Simulation summary

- monoclinic Ga2Te3 in No. 9, O atom occupying a Te lattice site, site 4a at 0.13 0.42 0.36: r2SCAN+rVV10 with HSE06 band edges PL FWHM (300 K, hole capture, initial charge -2) 0.30 eV
- A-La2O3, W atom occupying a La lattice site: HSE06 PL FWHM (300 K, hole capture, initial charge +2) 0.71 eV